Crystal	Space group	System	Theory	Remark	Result	experiment
monoclinic Y4InAsTe2	P2/m, No. 10	-	r2SCAN+rVV10	-	⟨q_Bader⟩(Y) 1.69 e; ⟨q_Bader⟩(In) -1.92 e; ⟨q_Bader⟩(As) -1.94 e; ⟨q_Bader⟩(Te) -1.45 e	-
MnS2	P21/m	-	vdW-DF3-opt2	-	density 4.00 g/cc; ΔE vs. competing phases 36 meV atom⁻¹; density of states at the Fermi level 0.25 per eV per atom	MnS2 (Pa-3): density = 3.46 g/cm³
tetragonal V2CuGa	P4/mmm, No. 123	-	DFT (PBEsol)	-	bulk elastic modulus 180 GPa	-
alpha-NbO2	I41/a	-	EV93	-	theoretical electronic band gap 0.6 eV	band gap = 0.88 eV
orthorhombic V3Pt5	Amm2, No. 38	-	r2SCAN meta-GGA	-	E_f -0.5 eV/atom	-
amorphous La59Hf29Al12 oxide	-	-	r2SCAN+rVV10	a learned potential made the glass	phonon heat capacity Cv(100 K) in the harmonic approximation 0.154 J/g·K; phonon heat capacity Cv(150 K) in the harmonic approximation 0.219 J/g·K; phonon heat capacity Cv(200 K) in the harmonic approximation 0.267 J/g·K; phonon heat capacity Cv(250 K) in the harmonic approximation 0.300 J/g·K; phonon heat capacity Cv(300 K) in the harmonic approximation 0.324 J/g·K; phonon heat capacity Cv(400 K) in the harmonic approximation 0.353 J/g·K	-
rhombohedral gallium(II) sulfide	R-3m, No. 166	p-type carriers	PBEsol on HSE06 bands	-	drift mobility along the a axis at 300 K 23 cm2/V·s; carrier drift mobility in the c direction at 300 K 170 cm2/V·s	-
orthorhombic Th2Ir4Ga3	Cmce, No. 64	-	r2SCAN meta-GGA	-	electrical resistivity of a square nanowire 8 nm wide at 300 K (r2SCAN) 93.0 μΩ cm	-
orthorhombic InCrO4	Cmcm, No. 63	-	r2SCAN+U	-	average Bader volume of In 11.7 Å³; average Bader volume of Cr 7.8 Å³; average Bader volume of O 14.9 Å³	-
monoclinic BaSiP2	C2/c, No. 15	-	r2SCAN meta-GGA	-	bulk elastic modulus 58 GPa	-
monoclinic BaAgAuBi2	P2_1/m, No. 11	-	r2SCAN+rVV10	-	DOS(EF) 0.37 per eV per atom	-
Al3BP3As	Pmm2	-	MACE-MPA-0 (machine-learned potential)	-	E_f -0.4 eV/atom	-